Computed values

Calculations on Co3Fe5 (space group #25) with SevenNet-0 (machine-learned potential) (remark: doubtful: it relaxed to a cell whose proportions differ from the given one's by over 8%) yield a formation energy of 0.04 eV per atom.
Calculations on Sr2ZnTaO6 (space group #14) with hybrid DFT (HSE06) yield a calculated gap of one spin of 6.26 eV.
With DFT (r2SCAN), we obtain for CoInSb (space group #216) a sizes of spin moments (with spin-orbit coupling, Co) of 0.68 μB.
With r2SCAN+rVV10, we obtain for Cs2AgPuBr6 (space group #225) an energy above hull of 0.0 meV/atom, a cohesive energy of 3.45 eV/atom, a density of 5.07 g/cm³ and a formation energy with spin-orbit coupling of -1.708 eV/atom.
With r2SCAN+rVV10, we obtain for C20H22F4I2N4O2 (space group #2) a field gradient Vzz (O) of -14.7 ×10²¹ V/m², a field gradient's asymmetry (O) of 0.38, a quadrupole coupling size (O) of 9.13 MHz, a highest NQR line (O) of 2.66 MHz, a field gradient Vzz (I) of 121 ×10²¹ V/m² and a field gradient's asymmetry (I) of 0.01.
With hybrid DFT (HSE06), we obtain for Li4Ni3Fe(PO4)4 (space group #6) a sizes of the largest moments within atomic spheres (Fe) of 3.45 μB and a sizes of the largest moments within atomic spheres (Ni) of 1.74 μB.
With DFT (r2SCAN), we obtain for La3YO6 (space group R-3) (at 600 K) a median free path (heat carriers) of 41 nm, a median speed (heat carriers) of 2.6 km/s and a median lifetime (heat carriers) of 12 ps.
With hybrid DFT (HSE06), we obtain for Be(OH)2 (space group #92) a calculated band gap of 7.47 eV.
Calculations on SrNiRhAs2 (space group #119) with DFT (r2SCAN) yield a colour CIELAB (L*) of 70, a colour CIELAB (a*) of 4, a colour CIELAB (b*) of 5 and a colour CIELAB (C*) of 7.
With MACE-MPA-0 (machine-learned potential), we obtain for HfNb2NiSi4 (space group #6) (remark: without LO-TO splitting) a highest zone-center phonon of 428 cm⁻¹.
With DFT (r2SCAN), we obtain for SrCu2CdF8 (space group #82) an electron density of states mass of 9.5 m_e, an effective density of conduction states at 300 K of 7.4e+20 per cm³, a distance to the next conduction band of its spin of 2.83 eV, a distance to the conduction bottom of the other spin of 0.17 eV, a hole mass of 34 m_e and a hole density of states mass of 20 m_e.
Calculations on Br incorporated on the Se sublattice in BaSrCu2Se2F2 (space group #99) (1a (0, 0, 0.5), allowed μ_i giving the lowest defect ΔH_f) with r2SCAN with HSE06 band edges yield a formation energy with Fermi level in mid gap of 1.81 eV.
Calculations on SiO2 (space group #14) with hybrid DFT (HSE06) yield an electron effective mass of 0.50 electron masses. When SiO2 (amorphous) is measured, the electron mass is 0.5 m_e (film, tunnelling effective mass, thermally grown thin oxide, Fowler-Nordheim tunnelling).
Calculations on Ag2Cr2GeS6 (space group C2/m) with DFT (r2SCAN) yield an elastic constant (C44) of 0.9 GPa, an elastic constant (C55) of 5.5 GPa, an elastic constant (C66) of 46.0 GPa, an elastic constant (C15) of 5.6 GPa, an elastic constant (C25) of 4.4 GPa and an elastic constant (C35) of 25.9 GPa.
Calculations on Ba2Fe2Rh2As3P (space group C2) with DFT-PBEsol yield a lowest optical phonon at the zone centre (negative if imaginary) of 78.43 cm⁻¹.
Calculations on CBr2S4 (space group #33) with rVV10 yield a lowest optical phonon at the zone centre (negative if imaginary) of 24.24 cm⁻¹.